1. Al2GaAs3 in Pmn21: DFT (r2SCAN) hole conductivity effective mass (directional harmonic mean) 0.221 m₀
2. H2Pb2Se2BrCl in Cm: DFT (LDA) hole conductivity effective mass (directional harmonic mean) 0.791 m₀